DFT results

| Crystal | Space group | Theory | Result |
|---|---|---|---|
| orthorhombic AlB₄N₃P₂ | Fmm2, #42 | rev-vdW-DF2 | cell volume V (40 atoms) 526.0 Å³ |
| calcite-type VBO3 | R-3c | LAK | volume of the conventional unit cell (hexagonal axes, 30 atoms) 275.1 Å³ |
| orthorhombic Al₃BCPt₃ | Amm2, #38 | DFT-PBE | volume of the unit cell 240.7 Å³; number of atoms in the cell 16 |
| NiCuAl | I4mm | DFT-PBE | unit-cell volume 73.30 Å³; number of atoms in the cell 6 |
| tetragonal Ag₄Pd₂Zn | I4/mmm, #139 | DFT-r2SCAN | unit cell volume 223.7 Å³; number of atoms in the cell 14 |
| BaTi2SnO6 | P4/mmm | DFT-PBEsol | unit cell volume 122.7 Å³; number of formula units Z 1 |
| orthorhombic BaO₃Zn₂ | Immm, #71 | r²SCAN+rVV10 | volume of the conventional unit cell 157.4 Å³; number of atoms in the cell 12 |
| monoclinic Br₅Cs₂SrTl | P2₁, #4 | DFT-r2SCAN | unit cell volume 698.9 Å³; number of atoms in the cell 18; volume per atom 38.83 Å³ |